r2SCAN predicts that trigonal BaIrO6Pt (space group P312, no. 149) has a net magnetization of 0.00 μB per atom.
r2SCAN predicts that cubic Ca3O12Si3Ti2 (space group Ia-3d, no. 230) (remark: the magnetic order is undecided) has a maximum atomic magnetic moment μ_max of 0.70 μB, a saturation magnetization of 0.00 T and an energy gain of the FM state over the most stable alternative spin configuration of -3 meV per magnetic atom.
LDA predicts that cubic CoGaIrSc(1 1 0) surface (space group F-43m, no. 216) (6.4 Å film) (remark: doubtful: it includes the strain energy of another functional's geometry) has a γ_surf of 2.21 J/m².
r2SCAN gives cubic InSc2Zn (space group Fm-3m, no. 225) (remark: metallic, and in good metals electrons carry most of the heat) an electronic part of the thermal conductivity at 300 K derived from the electrical resistivity via the W–F law of 26 W/(m·K), a Pugh's ductility index (B/G) of 2.04, a vl of 4.83 km s⁻¹, a shear wave velocity of 2.63 km s⁻¹, an average sound velocity of 2.93 km s⁻¹, a Debye temperature TD of 319 K and a κ_min of 0.75 W/(m·K).
r2SCAN+rVV10 predicts that TaN (10-10) [P-62m] grown on β-W (110) has a W_sep of 5.25 J/m², a d_min (film–substrate) of 1.97 Å and a work function of TaN minus that of W of 0.68 eV.
r2SCAN predicts that ZrTi4Ru5 (space group P4/mmm) has a lightness in the CIE L*a*b* color space of 81, a CIE a* of 1, a yellowness (b*) of -3 and a C*ab of 3.
r2SCAN with spin–orbit coupling gives electron transport in cubic Ca2FN (space group Fd-3m, no. 227) a highest power factor normalised by the relaxation time at 300 K of 2.8 ×10¹⁰ W/(m K² s), a highest power factor normalised by the relaxation time at 600 K of 13 ×10¹⁰ W/(m K² s) and a highest power factor normalised by the relaxation time at 900 K of 30 ×10¹⁰ W/(m K² s).
HSE06 predicts that the Se 3d5/2 core level of chalcopyrite AgAlSe2 (space group I-42d, no. 122) has a binding energy relative to the valence band maximum of 52.72 eV.
r2SCAN+rVV10 gives monoclinic BeKTe3V (space group P21/m, no. 11) an electric field gradient (EFG) Vzz at potassium nuclei of -0.51 ×10²¹ V/m², a K quadrupolar asymmetry parameter ηQ of 0.85, an abs(CQ) for K of 0.746 MHz, a highest nuclear quadrupole resonance frequency of potassium of 0.416 MHz, an electric field gradient (EFG) Vzz at beryllium nuclei of -0.168 ×10²¹ V/m² and a Be quadrupolar asymmetry parameter ηQ of 0.02.
r2SCAN+rVV10 gives tetragonal BeTe2Zn (space group I-42d, no. 122) a bulk modulus K of 57 GPa.
r2SCAN predicts that tetragonal Fe5IrSi2 (space group P-4m2, no. 115) has a real permittivity ε′ at 633 nm of 2.0 and an imaginary part of the dielectric constant at a wavelength of 633 nm of 26.
r2SCAN predicts that monoclinic BaH6Zn2 (space group C2/m, no. 12) has a Zn–H nearest-neighbor distance of 1.58 Å and a Ba–H nearest-neighbor distance of 2.73 Å.
r2SCAN with spin–orbit coupling predicts that electron transport in cubic AgF3Zn (space group Pm-3m, no. 221) has a Seebeck coefficient (1e+18 cm⁻³ doping, 300 K) of -388 μV/K, a Seebeck coefficient (1e+19 cm⁻³ doping, 300 K) of -199 μV/K and a Seebeck coefficient (1e+20 cm⁻³ doping, 300 K) of -61 μV/K.
r2SCAN+U+rVV10 gives monoclinic C4H6K2MoO11 (space group P21, no. 4) an energy spacing of the two uppermost valence bands of 0.00 eV.
r2SCAN gives Ta3W4Mo2 (space group P-3m1) a hyperbolic bandwidth of 0.00 eV and an interband ε2 averaged over 800–2500 nm of 37.
r2SCAN gives orthorhombic AsLiYb (space group Pnma, no. 62) a resistivity–mean free path product along the worst axis of 403 ×10⁻¹⁶ Ω m².
r2SCAN gives triclinic Cu5Pt6 (space group P1, no. 1) a platinum 5d density of states at the Fermi energy per eV per platinum atom of 0.85 and a copper 3d density of states at the Fermi energy per eV per copper atom of 0.21.
an optimally tuned hybrid (PBE-based, with a spin-orbit correction) predicts that AgHg3Si2OF13 (space group R3m) has a min. direct gap minus Eg (optimally tuned hybrid DFT) of 0.05 eV.
r2SCAN gives trigonal Cu8La3Zn (space group P3m1, no. 156) an average Bader charge of La of 1.21 e, an average Bader charge of Cu of -0.44 e and an average Bader charge of Zn of -0.11 e.
r2SCAN gives tetragonal F8Li2SrTh (space group I-4, no. 82) an energy distance from the lowest conduction band to the next of 0.05 eV, a mh* of 15 mₑ, an effective hole mass for density of states calculations of 28 mₑ, an effective density of states at the valence band edge at 300 K of 3.7e+21 per cm³ and an energy spacing of the two uppermost valence bands of 0.00 eV.
GW (G₀W₀@r2SCAN) gives triclinic O12Pb4TiZr3 (space group P1, no. 1) a calculated bandgap energy of 4.50 eV.
r2SCAN predicts that monoclinic Pt5Se4(1 0 -1) surface (space group P21/c, no. 14) (Se-terminated, with Pt, Se and Pt beneath) has a shift of the outer Se atoms toward the vacuum, relative to the slab midplane of -0.10 Å.
r2SCAN predicts that trigonal NpO6TiTl (space group P312, no. 149) has a calculated Eg (direct) of 1.11 eV and a calculated band gap including spin-orbit coupling of 0.72 eV.
r2SCAN predicts that monoclinic Ag2GeHgSe2Te2 (space group C2, no. 5) has a volume per atom of 29.4 Å^3/atom.
r2SCAN gives tetragonal CuMg5Rh4 (space group P4/mmm, no. 123) a Rh 4d PDOS per atom integrated over occupied states of 8.9, a centroid of the occupied Rh 4d PDOS (EF = 0) of -1.80 eV, a Cu 3d PDOS per atom integrated over occupied states of 9.9 and a centroid of the occupied Cu 3d PDOS (EF = 0) of -3.19 eV.
r2SCAN predicts that tetragonal B2CaH8 (space group P42/m, no. 84) has a DOS effective mass md* of the conduction band of 2.5 mₑ, a Nc at 300 K of 9.8e+19 per cm³, an energy distance from the lowest conduction band to the next of 0.04 eV, a mh* of 1.2 mₑ, an effective hole mass for density of states calculations of 1.1 mₑ and an effective density of states at the valence band edge at 300 K of 3.1e+19 per cm³.
r2SCAN+rVV10 gives tetragonal CdSb2 (space group I4122, no. 98) (at 600 K) a cubic force at classical thermal amplitudes (% of harmonic) of 28, a four-phonon percentage of the total scattering rate of heat-carrying phonons of 24 and a percentage of κ_lat carried by phonon coherences of 15.
HSE06 predicts that trigonal ordered NbSe0.5S1.5 (space group P3m1, no. 156) has a calculated bandgap energy of 0.00 eV.
r2SCAN predicts that LaRhIn4 (space group Pmma) has an average atomic basin volume of lanthanum from Bader analysis of 24.6 Å3, an average atomic basin volume of rhodium from Bader analysis of 21.5 Å3 and an average atomic basin volume of indium from Bader analysis of 23.7 Å3.
r2SCAN predicts that rhombohedral AlRhSc4Zn2 (space group R-3m, no. 166) has a volume per atom of 18.2 Å^3/atom.
HSE06 gives triclinic Cu5O10P2 (space group P-1, no. 2) a net magnetization of 0.00 μB per atom.
r2SCAN+rVV10 gives monoclinic RhS4 (space group P21/c, no. 14) an unscreened free-carrier plasma energy ħω_p of 2.44 eV, a smallest eigenvalue of the unscreened plasma frequency tensor of 0.98 eV, a lowest plasmon excitation energy of 1.17 eV, an extent of the optically clear region above the plasmon energy of 0.00 eV, a solar absorptance at zero transmittance of 62 % and a daylight transmission at 10 nm thickness of 44 %.